Computed values

crystal & space group & system & functional & remark & result & measured \\
\hline
Sc$_4$Sb$_2$BiP & P$\bar{3}$m1 & - & r²SCAN & - & volumetric mass density 5.691 g/cm^3; mean nearest-neighbour (NN) spacing 2.856 angstrom; length of lattice vector a 4.052 angstrom; unit-cell edge length c 13.61 angstrom; mean bond length between the Bi site and its 6 nearest neighbours 2.967 angstrom & - \\
zincblende zinc polonide & - & - & r2SCAN+rVV10 & - & volumetric mass density 7.33 g/cm^3; energy above the lowest-energy combination of other phases -260 meV atom⁻¹; cohesive energy 2.34 eV atom⁻¹ & density 7.2 g/cm³ (sphalerite) \\
BaRhSi & P2$_1$3 & -3% biaxial strain in the (110) plane & r²SCAN & - & volumetric mass density 6.212 g/cm^3; mean nearest-neighbour (NN) spacing 2.558 angstrom; minimum first-shell distance around Si 2.339 angstrom; maximum distance from Si to its first-shell neighbors 2.389 angstrom; lattice strain perpendicular to the (110) planes 4.126 % & - \\
CaAlBi & I4/mmm & - & r2SCAN+rVV10 & - & volumetric mass density 5.76 g/cm^3; energy above the lowest-energy combination of other phases 234 meV atom⁻¹; cohesive energy 3.25 eV atom⁻¹; density of states at the Fermi level 0.46 per eV per atom & - \\
lead hexachloroplatinate & R$\bar{3}$m & - & r2SCAN+rVV10 & - & volumetric mass density 4.81 g/cm^3 & - \\
LiPd2ScTe2 & I-42d & - & r2SCAN+rVV10 & - & volumetric mass density 6.90 g/cm^3; energy above the lowest-energy combination of other phases 14 meV atom⁻¹; cohesive energy 4.28 eV atom⁻¹ & - \\
ordered CdSn$_{0.5}$Ge$_{0.5}$P$_2$ & I$\bar{4}$ & - & r²SCAN & - & volumetric mass density 4.68 g/cm^3; energy above the lowest-energy combination of other phases 4 meV atom⁻¹; cohesive energy 3.02 eV atom⁻¹ & - \\
B2 nitinol & Pm$\bar{3}$m & - & r²SCAN & - & volumetric mass density 6.63 g/cm^3; energy above the lowest-energy combination of other phases 71 meV atom⁻¹; cohesive energy 5.00 eV atom⁻¹; density of states at the Fermi level 1.23 per eV per atom & density 6.45 g/cm³ (austenite, typical value for wire) \\
amorphous In72Sn28 oxide & - & - & r2SCAN+rVV10 & a learned potential made the glass & specific mass 6.83 g/cm^3 & - \\
melt-quenched amorphous germanium-arsenic-selenium (50 at.% Ge, 17 at.% As and 33 at.% Se) & - & - & r2SCAN+rVV10 & a learned potential made the glass & gravimetric density 4.908 g/cm^3; Young's modulus E 38.881 GPa; mean coordination number 3.183; average bond distance 2.481 angstrom; formation energy per atom -0.030 eV atom⁻¹ & - \\
Hf$_3$Nb$_2$Ge$_3$ & P6$_3$/mcm & - & r²SCAN & - & volumetric mass density 10.76 g/cm^3; energy above the lowest-energy combination of other phases -1 meV atom⁻¹; cohesive energy 6.18 eV atom⁻¹; density of states at the Fermi level 0.54 per eV per atom & - \\
TiV$_2$O$_4$ & C2/m & - & r2SCAN+U & - & volumetric mass density 4.78 g/cm^3; energy above the lowest-energy combination of other phases 65 meV atom⁻¹; density of states at the Fermi level 0.23 per eV per atom & - \\
Na8Ti8S31 & P1 & - & r2SCAN+rVV10 & - & volumetric mass density 2.64 g/cm^3; energy above the lowest-energy combination of other phases 16 meV atom⁻¹; cohesive energy 4.21 eV atom⁻¹ & - \\
CeRuPO & P4/nmm & - & r²SCAN & - & volumetric mass density 7.37 g/cm^3 & - \\
Pr$_2$Co$_3$RuGe$_4$ & P$\bar{4}$m2 & - & r²SCAN & - & volumetric mass density 8.18 g/cm^3; energy above the lowest-energy combination of other phases 11 meV atom⁻¹; density of states at the Fermi level 0.51 per eV per atom & - \\
cubic indium nitride & - & - & r²SCAN & - & volumetric mass density 6.85 g/cm^3; energy above the lowest-energy combination of other phases 13 meV atom⁻¹; cohesive energy 3.68 eV atom⁻¹; density of states at the Fermi level 0.00 per eV per atom & density 6.97 g/cm³ (cubic, X-ray); InN (P63mc): cohesive energy 3.86 eV per atom (heats of formation) \\
silicon carbide & Imm2 & - & GGA-PBEsol & - & volumetric mass density 2.874 g/cm^3; mean nearest-neighbour (NN) spacing 1.732 angstrom; length of lattice vector a 3.158 angstrom; lattice parameter b 10.68 angstrom; unit-cell edge length c 5.496 angstrom; mean distance between the C site and its first-shell neighbors 2.433 angstrom & SiC (trigonal): density 3217 kg/m³ (293 K) \\
melt-quenched amorphous Al$_{21.5}$Si$_{8.3}$Ta$_{6.1}$O$_{64.1}$ & - & - & r2SCAN+rVV10 & a learned potential made the glass & specific mass 4.00 g/cm^3 & - \\
Gd$_3$FeGaS$_7$ & P6$_3$ & - & r²SCAN & - & volumetric mass density 5.43 g/cm^3 & - \\
melt-quenched amorphous germanium-tellurium-selenium (20 at.% Ge, 51 at.% Te and 29 at.% Se) & - & - & r2SCAN+rVV10 & a learned potential made the glass & gravimetric density 5.018 g/cm^3; Young's modulus E 18.105 GPa; mean coordination number 2.467; average bond distance 2.578 angstrom; formation energy per atom -0.024 eV atom⁻¹ & - \\
FeCo$_3$Ni$_4$ & Amm2 & - & r²SCAN & - & volumetric mass density 9.04 g/cm^3; energy above the lowest-energy combination of other phases 14 meV atom⁻¹; cohesive energy 4.74 eV atom⁻¹; density of states at the Fermi level 0.39 per eV per atom & - \\
Ni$_4$MoO$_5$ & I4/m & - & r2SCAN+U & - & volumetric mass density 6.93 g/cm^3; energy above the lowest-energy combination of other phases 244 meV atom⁻¹; density of states at the Fermi level 0.32 per eV per atom & - \\
Cr5Se8 & C2/m & - & r²SCAN & - & volumetric mass density 4.96 g/cm^3; energy above the lowest-energy combination of other phases 14 meV atom⁻¹; cohesive energy 3.68 eV atom⁻¹; density of states at the Fermi level 0.20 per eV per atom & - \\
melt-quenched amorphous Si$_{33.7}$Al$_{7.4}$O$_{19.4}$N$_{39.4}$ & - & - & r2SCAN+rVV10 & a learned potential made the glass & gravimetric density 2.957 g/cm^3; Young's modulus E 211.073 GPa; average number of nearest neighbors per cation 4.065; average bond distance 1.742 angstrom; formation energy per atom -1.672 eV atom⁻¹ & - \\
Ga$_2$Se$_2$S & Cm & - & HSE & - & volumetric mass density 4.072 g/cm^3; mean nearest-neighbour (NN) spacing 2.331 angstrom; length of lattice vector a 16.95 angstrom; lattice parameter b 3.793 angstrom; unit-cell edge length c 9.069 angstrom; cell angle beta (conventional cell) 112.8 deg & - \\
Ti4Ni4Si7 & I4/mmm & - & r²SCAN & - & volumetric mass density 5.39 g/cm^3; energy above the lowest-energy combination of other phases -12 meV atom⁻¹; cohesive energy 5.39 eV atom⁻¹; density of states at the Fermi level 0.51 per eV per atom & - \\
CaAg$_2$(CO$_3$)$_2$ & P$\bar{3}$ & - & r2SCAN+rVV10 & elastically unstable & volumetric mass density 4.38 g/cm^3 & - \\
CaTi$_4$Ge$_3$O$_{12}$ & R$\bar{3}$ & - & r²SCAN & - & volumetric mass density 4.07 g/cm^3; cohesive energy 5.99 eV atom⁻¹ & - \\
LiZr$_2$S$_3$ & P3$_1$ & - & r²SCAN & - & volumetric mass density 4.54 g/cm^3; energy above the lowest-energy combination of other phases -3 meV atom⁻¹; cohesive energy 5.43 eV atom⁻¹; density of states at the Fermi level 0.06 per eV per atom & - \\
In$_4$As$_2$S$_3$ & P1 & - & r2SCAN+rVV10 & - & volumetric mass density 4.70 g/cm^3; energy above the lowest-energy combination of other phases 61 meV atom⁻¹; cohesive energy 3.41 eV atom⁻¹ & - \\
TiCoGe & P$\bar{6}$2m & - & r²SCAN & - & volumetric mass density 7.27 g/cm^3; energy above the lowest-energy combination of other phases -16 meV atom⁻¹; cohesive energy 5.00 eV atom⁻¹; density of states at the Fermi level 0.29 per eV per atom & - \\
iron disilicide & Fm$\bar{3}$m & - & r²SCAN & - & volumetric mass density 4.80 g/cm^3; energy above the lowest-energy combination of other phases 205 meV atom⁻¹; cohesive energy 4.75 eV atom⁻¹; density of states at the Fermi level 0.76 per eV per atom & FeSi2 (β, Cmce): density 4.94 g/cm³ (X-ray) \\